First-principles data

Task: estimate the r2SCAN with HSE06 band edges result for a Mg atom occupying a Cu lattice site (Mg$_\text{Cu}$) in sulvanite-type Cu$_3$TaS$_4$.
Answer: number of unpaired electrons per defect of charge +1 0.00 and number of unpaired electrons per defect of charge 0 1

Q: What does rMS-RPBEl give for WCuAl (space group P3112) (remark: doubtful: it includes the strain energy of another functional's geometry)?
A: The formation energy per atom is 0.20 eV/atom.

Task: estimate the r²SCAN result for Ag$_2$ZrTeO$_6$ (space group R$\bar{3}$).
Answer: per-axis rms displacement of Ag atoms from equilibrium at 298 K 0.102 angstrom, per-axis rms displacement of Zr atoms from equilibrium at 298 K 0.059 angstrom, per-axis rms displacement of Te atoms from equilibrium at 298 K 0.051 angstrom and per-axis rms displacement of O atoms from equilibrium at 298 K 0.090 angstrom

Task: estimate the r2SCAN+rVV10 result for MnNi3Ga2 (space group P-3m1) (+1.5% biaxial strain in the (0001) plane, other dimensions held).
Answer: magnetic moment per atom 0.78 μB/atom

Q: What does r2SCAN+rVV10 give for UPa₃Cs₄S₁₂ (space group Im3̄m)?
A: The n(U 5f) per atom summed over filled states is 2.8, the band center ε_5f − E$_{VBM}$ of occupied U states is -1.01 eV, the n(S 3p) per atom summed over filled states is 4.5 and the band center ε_3p − E$_{VBM}$ of occupied S states is -1.90 eV.

Task: estimate the r²SCAN result for MgSb2O2(PO4)2 (space group P1).
Answer: n(Sb 5s) per atom summed over filled states 1.2, band center ε_5s − E$_{VBM}$ of occupied Sb states -6.45 eV, n(Sb 5p) per atom summed over filled states 1.2, band center ε_5p − E$_{VBM}$ of occupied Sb states -5.28 eV, n(P 3p) per atom summed over filled states 1.1 and band center ε_3p − E$_{VBM}$ of occupied P states -5.90 eV

Q: What does HSE06+SOC give for valence-band holes in CsAuS (space group Cmcm)?
A: The Seebeck coefficient at 600 K and a carrier concentration of 1e+18 cm⁻³ is 636 μV/K, the Seebeck coefficient at 600 K and a carrier concentration of 1e+19 cm⁻³ is 439 μV/K, the Seebeck coefficient at 600 K and a carrier concentration of 1e+20 cm⁻³ is 249 μV/K and the Seebeck coefficient at 600 K and a carrier concentration of 1e+21 cm⁻³ is 104 μV/K.

Task: estimate the HSE06 result for Cs$_2$LiSmBr$_6$ (space group Fm$\bar{3}$m) (remark: 4f levels left out).
Answer: calculated E$_g$ (direct) 5.19 eV